Crystal, Symmetry, Theory, Result, observed
tetragonal CeTcPO, P4/nmm, r²SCAN, energy above hull 0.0 meV/atom; cohesive energy 6.22 eV/atom; states at Fermi level 0.94 per eV per atom; unenhanced Sommerfeld coefficient 8.84 mJ/(mol K²); density 7.21 g/cm³, -
Ti4In2C, I41/amd, r²SCAN, energy above hull 29 meV/atom; cohesive energy 4.97 eV/atom; states at Fermi level 0.41 per eV per atom; unenhanced Sommerfeld coefficient 6.79 mJ/(mol K²); density 6.29 g/cm³, -
tetragonal CaLaMg intermetallic, I4mm, r²SCAN, energy above hull 59 meV/atom; cohesive energy 2.60 eV/atom; states at Fermi level 1.07 per eV per atom; unenhanced Sommerfeld coefficient 7.59 mJ/(mol K²); density 3.24 g/cm³, -
orthorhombic CaRhGa4 intermetallic, Pmma, r²SCAN, energy above hull 38 meV/atom; cohesive energy 3.73 eV/atom; states at Fermi level 0.21 per eV per atom; unenhanced Sommerfeld coefficient 3.00 mJ/(mol K²); density 6.47 g/cm³, -
monoclinic magnesium rhodium boride Mg3Rh4B2, P2/m, r²SCAN, energy above hull 23 meV/atom; cohesive energy 4.93 eV/atom; states at Fermi level 0.30 per eV per atom; unenhanced Sommerfeld coefficient 6.48 mJ/(mol K²); density 7.19 g/cm³, -
trigonal PtAgSn2 intermetallic, P-3m1, r²SCAN, energy above hull 49 meV/atom; cohesive energy 4.05 eV/atom; states at Fermi level 0.36 per eV per atom; unenhanced Sommerfeld coefficient 3.36 mJ/(mol K²); density 10.3 g/cm³; formation energy with spin-orbit coupling -0.264 eV/atom, -
tetragonal TiTa4Fe5 intermetallic, P4/mmm, r²SCAN, energy above hull 43 meV/atom; cohesive energy 6.06 eV/atom; states at Fermi level 0.61 per eV per atom; unenhanced Sommerfeld coefficient 14.4 mJ/(mol K²); density 12.35 g/cm³; formation energy with spin-orbit coupling -0.092 eV/atom, -
orthorhombic titanium chromium germanide TiCrGe, Pnma, r²SCAN, energy above hull 5 meV/atom; cohesive energy 4.46 eV/atom; states at Fermi level 0.53 per eV per atom; unenhanced Sommerfeld coefficient 3.72 mJ/(mol K²); density 6.29 g/cm³, -
cubic YPt4Au intermetallic, F-43m, r²SCAN, energy above hull 0.0 meV/atom; cohesive energy 5.82 eV/atom; states at Fermi level 0.47 per eV per atom; unenhanced Sommerfeld coefficient 6.60 mJ/(mol K²); density 16.67 g/cm³; formation energy with spin-orbit coupling -0.753 eV/atom, -
monoclinic palladium silicide Pd3Si, C2/m, r²SCAN, energy above hull 72 meV/atom; cohesive energy 4.78 eV/atom; states at Fermi level 0.15 per eV per atom; unenhanced Sommerfeld coefficient 1.40 mJ/(mol K²); density 9.98 g/cm³, "Pd3Si (cementite (D011), Pnma): density 10.12 g/cm³ (calculated from X-ray cell)"
SrLa2Pt, R3m, r²SCAN, energy above hull 64 meV/atom; cohesive energy 4.46 eV/atom; states at Fermi level 0.95 per eV per atom; unenhanced Sommerfeld coefficient 8.92 mJ/(mol K²); density 5.73 g/cm³; formation energy with spin-orbit coupling -0.613 eV/atom, -
β-Ni3Sb, Fm-3m, r²SCAN, energy above hull 68 meV/atom; cohesive energy 4.19 eV/atom; states at Fermi level 0.61 per eV per atom; unenhanced Sommerfeld coefficient 5.72 mJ/(mol K²); density 9.81 g/cm³; formation energy with spin-orbit coupling -0.055 eV/atom, "Ni3Sb (δ, Pmmn): formation enthalpy -75.3 kJ/mol, or -0.195 eV/atom"
tetragonal zirconium sulfide Zr9S2, I41/amd, r²SCAN, energy above hull 0.0 meV/atom; cohesive energy 5.88 eV/atom; states at Fermi level 0.93 per eV per atom; unenhanced Sommerfeld coefficient 24.2 mJ/(mol K²); density 6.35 g/cm³, -
tetragonal Ce5AsS4, I4/mmm, r²SCAN, energy above hull 10 meV/atom; cohesive energy 5.68 eV/atom; states at Fermi level 0.68 per eV per atom; unenhanced Sommerfeld coefficient 16.1 mJ/(mol K²); density 5.94 g/cm³, -
NdPdAs, P63/mmc, r²SCAN, energy above hull 0.0 meV/atom; states at Fermi level 0.28 per eV per atom; unenhanced Sommerfeld coefficient 1.95 mJ/(mol K²); density 8.39 g/cm³, -
tetragonal YPt2Al2 intermetallic, P4/nmm, r²SCAN, energy above hull 8 meV/atom; cohesive energy 5.74 eV/atom; states at Fermi level 0.58 per eV per atom; unenhanced Sommerfeld coefficient 6.85 mJ/(mol K²); density 9.74 g/cm³; formation energy with spin-orbit coupling -1.198 eV/atom, -
cubic ZrCuZn2 intermetallic, F-43m, r²SCAN, energy above hull 54 meV/atom; cohesive energy 3.37 eV/atom; states at Fermi level 0.32 per eV per atom; unenhanced Sommerfeld coefficient 3.04 mJ/(mol K²); density 7.80 g/cm³, -
orthorhombic LaY2Ag4Sn4 intermetallic, Immm, r²SCAN, energy above hull 0.0 meV/atom; cohesive energy 3.92 eV/atom; states at Fermi level 0.22 per eV per atom; unenhanced Sommerfeld coefficient 5.7 mJ/(mol K²); density 7.72 g/cm³; formation energy with spin-orbit coupling -0.584 eV/atom, -
tetragonal Ta2MoCo intermetallic, P4/mmm, r²SCAN, energy above hull 30 meV/atom; cohesive energy 6.74 eV/atom; states at Fermi level 0.54 per eV per atom; unenhanced Sommerfeld coefficient 5.08 mJ/(mol K²); density 13.73 g/cm³; formation energy with spin-orbit coupling -0.180 eV/atom, -
tetragonal CoNi3 intermetallic, I4/mmm, r²SCAN, energy above hull 22 meV/atom; cohesive energy 4.66 eV/atom; states at Fermi level 0.93 per eV per atom; unenhanced Sommerfeld coefficient 8.76 mJ/(mol K²); density 9.22 g/cm³, -
La12MgGe5, Immm, r²SCAN, energy above hull 98 meV/atom; cohesive energy 4.35 eV/atom; states at Fermi level 0.86 per eV per atom; unenhanced Sommerfeld coefficient 36.7 mJ/(mol K²); density 5.95 g/cm³, -
IrIn3F, Cmmm, r²SCAN+rVV10, energy above hull 131 meV/atom; cohesive energy 4.11 eV/atom; states at Fermi level 0.29 per eV per atom; unenhanced Sommerfeld coefficient 3.45 mJ/(mol K²); density 6.98 g/cm³; formation energy with spin-orbit coupling -0.813 eV/atom, -
orthorhombic scandium oxide Sc6O, Pnma, r²SCAN, energy above hull 32 meV/atom; cohesive energy 4.74 eV/atom; states at Fermi level 0.80 per eV per atom; unenhanced Sommerfeld coefficient 13.30 mJ/(mol K²); density 3.24 g/cm³, -
Ti5Pd6Zn, Immm, r²SCAN, energy above hull 28 meV/atom; cohesive energy 4.68 eV/atom; states at Fermi level 0.78 per eV per atom; unenhanced Sommerfeld coefficient 22.0 mJ/(mol K²); density 8.60 g/cm³, -